DFT results

Formula	Space group	Case	Method	Remark	Result
Ce(SO4)2·4H2O	No. 70	holes	r2SCAN with spin–orbit coupling	The undoped crystal's own electrons and holes change the coefficient by 10 μV/K or more up to 10¹⁸ per cm³ at 900 K, and the second set's often at heavier doping and lower temperature too. Those values hang on the gap, and on giving electrons and holes the same relaxation time. r2SCAN usually makes a gap too narrow. HSE06 gives these bands a gap of 2.56 eV; The holes are so heavy that they may hop rather than move in bands, which the calculation assumes	thermopower at 600 K for a doping level of 1e+18 cm⁻³ 826 μV/K; thermopower at 600 K for a doping level of 1e+19 cm⁻³ 628 μV/K; thermopower at 600 K for a doping level of 1e+20 cm⁻³ 430 μV/K; thermopower at 600 K for a doping level of 1e+21 cm⁻³ 232 μV/K
vimsite (B2CaH4O6)	-	conduction electrons	r2SCAN with spin–orbit coupling	-	thermopower at 300 K for a doping level of 1e+18 cm⁻³ -418 μV/K; thermopower at 300 K for a doping level of 1e+19 cm⁻³ -226 μV/K; thermopower at 300 K for a doping level of 1e+20 cm⁻³ -76 μV/K
SiTiV	No. 62	-	DFT-r2SCAN	-	unscreened Drude plasma energy 3.39 eV; smallest principal Drude plasma energy ħω_p 2.70 eV; lowest volume plasmon energy Ep 19.29 eV; αs (opaque sample) 44 %; visible transmittance T_vis at a film thickness of 10 nm 23 %; hyperbolic bandwidth 0.00 eV
O6PdSr3Zn	No. 167	V(Zn)	DFT-HSE06	-	charge-state transition level (+/2+) referenced to the VBM 0.25 eV; charge-state transition level (+/2+) under the CBM 3.57 eV; charge-state transition level (2-/-) referenced to the VBM 1.01 eV; charge-state transition level (2-/-) under the CBM 2.82 eV
A15 Cr3Si(210) slab	-	no spin	DFT-PBEsol	-	surface energy γ 3.40 J/m^2
Al2Pd3Zr	No. 123	-	DFT-r2SCAN	-	NN Pd–Al separation 2.58 angstrom; NN Zr–Pd separation 2.97 angstrom
CaLa2P2	No. 127	-	r2SCAN+rVV10	-	interband imaginary permittivity ε″ at 0.5 eV 9.0; interband imaginary permittivity ε″ at 0.75 eV 16; interband imaginary permittivity ε″ at 1 eV 15; interband imaginary permittivity ε″ at 1.25 eV 14; interband imaginary permittivity ε″ at 1.5 eV 7.7; interband imaginary permittivity ε″ at 2 eV 8.3
C8H14Br2N2O2	No. 14	-	r2SCAN+rVV10	-	NN H–N separation 1.02 angstrom; NN C–H separation 1.09 angstrom; NN C–O separation 1.24 angstrom; NN C–Br separation 1.96 angstrom
TlRhF4	C2/c	-	r2SCAN shifted to the HSE06 gap	-	energy at which direct absorption first reaches 1 per micrometre 2.77 eV; calculated excess of the optical onset over the energy gap 0.15 eV; energy at which direct absorption first reaches 10 per micrometre 3.38 eV; α_direct at λ = 589 nm 0.00 per μm; ideal solar cell efficiency for a 0.5 μm thick absorber with direct absorption only 7.0 %
HfIrLiSn	No. 216	-	AM05	-	calculated direct band gap 2.250 eV
melt-quenched amorphous 55Ta2O5-15.3Nb2O5-9.9Bi2O3-19.8GeO2 (mol%)	-	-	r2SCAN+rVV10	a learned potential made the glass	high-frequency relative permittivity (ε∞) 4.31; static dielectric constant 22.3
wolframite-type GaO4Ta	No. 13	W(Ta)	DFT-HSE06	-	charge-state transition level (0/+) referenced to the VBM 3.74 eV; charge-state transition level (0/+) under the CBM 1.44 eV; charge-state transition level (-/0) referenced to the VBM 4.25 eV; charge-state transition level (-/0) under the CBM 0.94 eV; charge-state transition level (2-/-) referenced to the VBM 4.68 eV; charge-state transition level (2-/-) under the CBM 0.50 eV
Ba2ClMnO7Si2	No. 100	-	r2SCAN+U	-	E_hull 0.0 meV per atom; density 4.50 g/cm³
As2OSr4	No. 139	-	HSE06 with spin–orbit coupling	-	electrical conductivity per relaxation time σ/τ of the undoped material at 900 K 0.00011 ×10¹⁸ per Ω m s
RbCaUBr6	P-31c	-	r2SCAN+U	-	number of 4p electrons per rubidium atom in filled states 6.0; Rb 4p-band center vs. VBM (occupied states) -11.28 eV; number of 6d electrons per uranium atom in filled states 1.7; number of 5f electrons per uranium atom in filled states 3.2; U 5f-band center vs. VBM (occupied states) -0.08 eV; number of 4p electrons per bromine atom in filled states 5.5
VFeNiAl	F-43m	-	r2SCAN with spin–orbit coupling	-	local orbital moment on V for spin quantisation along the a axis 0.004 μB; local orbital moment on Fe for spin quantisation along the a axis 0.003 μB; local orbital moment on Ni for spin quantisation along the a axis 0.029 μB